With GAM, we obtain for Zr5Ni2Pd (#115) a cell volume (8 atoms) of 151.9 Å³. Calculations on TiSi2O6 (C2) with rigid-ion Morse (force field) yield a unit cell volume of 258.4 Å³ and a number of atoms in the cell of 18.